Simulation summary

Task: estimate the r2SCAN result for calcite CaCO3 (R-3c).
Answer: elastic constant C33 89.5 GPa, elastic constant C44 35.9 GPa and elastic constant C66 46.8 GPa
In the lab, it shows a C33 of 84 GPa (calcite), a C44 of 34.1 GPa (calcite, single crystal) and a C66 of 43.3 GPa (calcite, single crystal).

Q: What does r2SCAN give for Nd3UO6Cl3 (P6_3/m)?
A: The rms displacement at 298 K (Nd, c) is 0.078 Å, the rms displacement at 298 K (Nd, perpendicular to c) is 0.081 Å, the rms displacement at 298 K (U, c) is 0.055 Å, the rms displacement at 298 K (U, perpendicular to c) is 0.074 Å, the rms displacement at 298 K (O, c) is 0.081 Å and the rms displacement at 298 K (O, perpendicular to c) is 0.090 Å.